We ran PBE on cubic NbW [Pm-3m] and found that its density of states N(E) averaged over approximately EF ± 0.4 eV is 0.667 states/eV per atom, its highest Γ-point phonon frequency of the simulation cell is 229.4 cm-1 and its mixing energy relative to Nb and W in the Im-3m structure is -44.40 meV/atom.

When Pt substituting for Ni (8-fold site) in Ti3Ni4 [R-3] (6.25% Pt) is calculated with r2SCAN, the density of states N(E) averaged over approximately EF ± 0.4 eV is 0.806 states/eV per atom.

When In substituting for Sn in SnGe [F-43m] (1 in 16) is calculated with PBE (remark: doubtful), the density of states N(E) averaged over approximately EF ± 0.4 eV is 0.127 states/eV per atom.

We ran rSCAN on cubic Hf6AlSn [Pm-3] and found that its density of states N(E) averaged over approximately EF ± 0.4 eV is 1.036 states/eV per atom.

We ran LDA on Mg3LuSc2 [P-3m1] and found that its density of states N(E) averaged over approximately EF ± 0.4 eV is 1.064 states/eV per atom, its highest Γ-point phonon frequency of the simulation cell is 258.7 cm-1 and its ΔE_mix vs. Pm-3m MgLu and Pm-3m MgSc is 5.662 meV/atom.

When cubic Zn3O4 [Fd-3m] (at the lattice parameters of Mn3O4) is calculated with PBEsol, the density of states N(E) averaged over approximately EF ± 0.4 eV is 0.806 states/eV per atom.

When hexagonal TiMoN2 [P-6m2] is calculated with PBE, the density of states N(E) averaged over approximately EF ± 0.4 eV is 0.330 states/eV per atom.

We ran r2SCAN on orthorhombic HfZr3C4 [Cmmm] and found that its density of states N(E) averaged over approximately EF ± 0.4 eV is 0.139 states/eV per atom.

When a Sb atom occupying a Ge lattice site (Sb_{Ge}) in trigonal PbGeCSi [P3m1] (25% Sb doping) is calculated with LDA, the density of states N(E) averaged over approximately EF ± 0.4 eV is 0.215 states/eV per atom.

When rock-salt ZrN [Fm-3m] is calculated with PBE, the density of states N(E) averaged over approximately EF ± 0.4 eV is 0.339 states/eV per atom.

When monoclinic Al2NAs [Cm] is calculated with WC, the density of states N(E) averaged over approximately EF ± 0.4 eV is 0.046 states/eV per atom.

When Zr substituting for Ti in Ti2AlC MAX phase [P63/mmc] (1 in 16) is calculated with LAK, the density of states N(E) averaged over approximately EF ± 0.4 eV is 0.333 states/eV per atom.